* Cd$_{4}$BaNaAs$_{4}$ (P2/m, monoclinic), wavelength: 1550, thickness: 10: r²SCAN, from the optical spectrum intraband plasma frequency 2.02 eV